Calculated properties

SnAs (Pbam) / HSE / computed least direct gap 1.43 eV
TaBeNF4 (P4/nmm, No. 129) / r2SCANh / computed least direct gap 3.08 eV / computed band gap with spin-orbit coupling 3.03 eV / density 5.38 g/cm³ / energy above competing phases 209 meV/atom
Mo5O12F3 (P1, No. 1) / HSE / computed least direct gap 0.29 eV
Na3Li(SO4)2·6H2O (R3c, No. 161) / RPBE / computed least direct gap 4.94 eV
Ba3MnUS6 (R-3c) / HSE / computed least direct gap 2.23 eV
ScPdCuO4 (Imma, No. 74) / r²SCAN / computed least direct gap 0.35 eV
K8TiP4 (Fd-3m) / HSE / computed least direct gap 1.26 eV / computed band gap with spin-orbit coupling 1.25 eV
CdHgNa2Br6 (R3, No. 146) / HSE / computed least direct gap 2.44 eV / computed band gap with spin-orbit coupling 2.38 eV / computed least direct gap with spin-orbit coupling 2.39 eV